First-principles data

According to r2SCAN, LaMgPdGe2 in I-4m2 has a bulk modulus of 90 GPa.

According to PBEsol, Mn2WGe in P4/mmm has a bulk modulus of 269 GPa.

According to r2SCAN, Li2OHCl in Pnma has a bulk modulus of 24 GPa.

According to r2SCAN, RbAsO2 in Pbcm has a bulk modulus of 21 GPa.

At the r2SCAN level, Ca3CrTa3N8 in R-3m shows a bulk modulus of 185 GPa.

At the r²SCAN+rVV10 level, Bi3InS6 in Cmc21 shows a bulk modulus of 57 GPa.

According to r2SCAN, Al4Mo2Gd in I4/mmm has a bulk modulus of 138 GPa.

According to r2SCAN, CdPd3Zr2 in P4mm has a bulk modulus of 141 GPa.